Computed values

When CaCs3Ge2Br9 (space group No. 164) is calculated with r²SCAN+rVV10, the electron density of states mass is 0.43 m_e, the effective density of conduction states at 300 K is 7e+18 per cm³, the distance to the next conduction band is 0.20 eV, the hole mass is 0.59 m_e, the hole density of states mass is 0.55 m_e and the effective density of valence states at 300 K is 1e+19 per cm³.